intermetallic Ti$_{2}$MoAl [Fm$\bar{3}$m] by DFT (r2SCAN) -> C$_{abs}$/V of a small sphere in water (400–700 nm) 11 μm²/μm³, C$_{abs}$/V of a small sphere in water (700–1350 nm) 3.2 μm²/μm³